First-principles data

[PBEsol, with HSE06's band energies] Rb2O2 [Immm], carriers: electrons: electron mobility along the highest-mobility axis (full matrix elements) = 20 cm²/Vs, weighted electron mobility μ(m*_DOS/me)^(3/2) = 23 cm²/Vs, electron transport relaxation time τe = 7 fs, magnitude of the Seebeck coefficient at an electron concentration of 10¹⁸ cm⁻³ in that model = 460 μV K⁻¹, acoustic phonon contribution to electron resistivity (to the nearest 5%) = 0.00 %, n-type density-of-states effective mass from HSE06 bands = 1.21 m_e